DFT results

When P3_221 SiO2 (01-11) deposited on Immm K2PtS2 (001) is calculated with r2SCAN+rVV10, the shortest distance across is 2.15 Å.
When I4_1/a BaAu2O4 (112) deposited on P4_2/mnm NiF2 (110) is calculated with r2SCAN+rVV10, the shortest distance across is 1.88 Å.
When Fm-3m ThN (100) deposited on Pm-3m PbTiO3 (100) is calculated with r2SCAN+rVV10, the shortest distance across is 2.40 Å and the interface dipole is -1.20 eV.
When P6/mmm YSi2 (11-20) deposited on P6_3mc InN (10-10) is calculated with r2SCAN+rVV10, the shortest distance across is 1.76 Å and the interface dipole is -0.78 eV.
We ran r2SCAN+rVV10 on P6/mmm NbAu2 (11-20) deposited on Fm-3m SrS (100) and found that its shortest distance across is 2.59 Å and its interface dipole is 2.83 eV.
When Fm-3m Al (100) deposited on F-43m GaAs (100), fit 2 is calculated with r2SCAN+rVV10, the shortest distance across is 2.55 Å and the interface dipole is -1.47 eV.
When P2_1/m MoTe2 (001) deposited on I4_1/amd HfSiO4 (100) is calculated with r2SCAN+rVV10, the shortest distance across is 3.07 Å and the interface dipole is -0.04 eV.
We ran r2SCAN+rVV10 on Pm-3m YB6(110) on R-3m CaGa2As2(11-20) and found that its shortest distance across is 2.05 Å and its interface dipole is 1.68 eV.
We ran r2SCAN+rVV10 on Fm-3m Cu (110) deposited on F-43m BeSe (110) and found that its shortest distance across is 2.37 Å and its interface dipole is -0.14 eV.
When P-3m1 Ta2C (01-11) deposited on Fm-3m LiF (100) is calculated with r2SCAN+rVV10, the shortest distance across is 2.11 Å and the interface dipole is 1.40 eV.
When Im-3m Ta (110) deposited on R-3c Al2O3 (0001), fit 3 is calculated with r2SCAN+rVV10, the shortest distance across is 2.35 Å and the interface dipole is 1.58 eV.
We ran r2SCAN+rVV10 on Pm-3m NiAl (110) deposited on C2/m Sb2AsS2 (20-1) and found that its shortest distance across is 2.38 Å and its interface dipole is 0.46 eV.